First-principles data

* LaMo3N5 in Pm: r²SCAN magnetic moment per atom 0.00 μ_B/atom